Simulation summary

Al2BPt6 (space group Fm-3m, cubic) | DFT (r2SCAN) | average volume per atom: 14.4 Å^3/atom